formula; space group; functional; volume of the unit cell (Z = 2) [Å³]
Ba1 Ca1 Pt1; P4/nmm, #129; DFT (r2SCAN); 187.9